Calculated properties

K2O8V3 (P1) was studied in DFT-r2SCAN, where its calculated density equals 2.87 g/cm^3 and its cohesive energy of the solid equals 5.49 eV/atom.
F6HgRb2Zn (Fm-3m) was studied in DFT-r2SCAN, where its calculated density equals 5.71 g/cm^3, its E_hull (compound itself excluded from the hull) equals -12 meV/atom and its cohesive energy of the solid equals 3.37 eV/atom.
Within r²SCAN+U, CsFeO2 (Pca21) is found to have a calculated density of 4.92 g/cm^3 and an E_hull (compound itself excluded from the hull) of -106 meV/atom.
SeSiZr (P4/nmm) was studied in DFT-PBEsol, where its formation energy from the elements equals -1.2 eV/atom.